Computed values

| compound | symmetry | case | method | remark | result |
|---|---|---|---|---|---|
| RuMnBaAs₂ | No. 119 | - | r2SCAN with spin–orbit coupling | - | As orbital moment for magnetization along the c axis 0.002 Bohr magnetons |
| CrSnO₄B | No. 62 | temp. 600 K | r2SCAN+U | - | median mean free path (MFP) of heat-conducting phonons 49 nm; median group velocity of heat-carrying phonons 3.2 km s⁻¹; thermal-conductivity-weighted median phonon lifetime 14 ps |
| Zn₆AgHf₂ | No. 191 | - | DFT-r2SCAN | - | absorption cross section per unit volume of a small sphere in water from 400 to 700 nm 14 μm²/μm³; absorption cross section per unit volume of a small sphere in water from 700 to 1350 nm 6.1 μm²/μm³ |
| CuCaTlCl₄ | No. 11 | - | r2SCAN+rVV10 | - | average Bader charge of Tl 0.77 e; average Bader charge of Ca 1.60 e; average Bader charge of Cu 0.61 e; average Bader charge of Cl -0.74 e |
| BaGeOF₄ | No. 57 | vacancy on the F sublattice, 8e site (0.32, 0.58, 0.52) | r2SCAN with HSE06 band edges | further charges may be stable | 300 K emission peak width (FWHM) for capture of a VBM hole by the -1 charge state 0.87 eV |
| Ta₇GdO₁₉ | No. 188 | - | r2SCAN and HSE06 | - | ε∞ 4.68; lattice contribution to the static dielectric constant 33.2; refractive index 2.16; linear birefringence 0.058; reflectance in the transparent region below the gap 0.135; electronic polarizability 43.9 Å³ per formula unit |
| Zn₂KRbP₂(11-20) surface | No. 164 | 10.1 Å thin film | PBEsol+D3 | - | surface ionization energy 3.71 eV |
| Fe₂Gd₅B₆(0001) surface | No. 166 | outermost layer 2 Gd, subsurface Fe | DFT-r2SCAN | - | workfunction 3.39 eV |
| CaAg(111) grown on Ba₂PbO₄(001) | - | - | r2SCAN+rVV10 | this method failed a lab check: work of separation | ideal work of separation (W_sep) 1.63 J/m² |
| non-crystalline As₂₃Ge₂₇S₁₉Se₃₁ | - | - | r2SCAN+rVV10 | a learned potential made the glass | Born effective charge averaged over As atoms 0.48 e; Born effective charge averaged over Ge atoms 2.29 e; Born effective charge averaged over S atoms -1.68 e; Born effective charge averaged over Se atoms -1.34 e |
| non-crystalline Ti₀.₆₅Zr₀.₂₇Si₀.₀₈O₂ | - | - | r2SCAN+rVV10 | a learned potential made the glass | amorphous limit of thermal conductivity (Cahill–Pohl) at room temperature 1.2 W/(m K); high-temperature k_min from the Cahill model 1.4 W/(m K); longitudinal sound velocity 6.07 km s⁻¹; shear wave speed 3.29 km s⁻¹ |
| AuCuGe | No. 129 | - | DFT-r2SCAN | - | DOS at the Fermi level (SOC included) 0.34 per eV per atom |
| Ir₂Ti(11-1) surface | No. 12 | - | DFT-r2SCAN | - | E_surf 2.74 J/m² |
| Mn₃NiCu₂O₈ | No. 166 | - | r2SCAN+U | - | formation enthalpy -1.54 eV atom⁻¹ |
| Y3Ir2 | I4/mcm | (001) surface, ending in YIr over 4 Y and, on the other side, ending in 4 Y over 2 Ir | DFT-r2SCAN | - | surface energy γ̄ (mean of top and bottom surfaces) 1.22 J/m²; average tensile surface stress (τ11 + τ22)/2 0.5 N/m |
| Ba₂LiB₅O₁₀ | No. 11 | - | DFT-r2SCAN | - | elastic stiffness constant C11 193 GPa; elastic stiffness constant C12 50.6 GPa; elastic stiffness constant C13 38.4 GPa; elastic stiffness constant C22 93.4 GPa; elastic stiffness constant C23 59.1 GPa; elastic stiffness constant C33 131 GPa |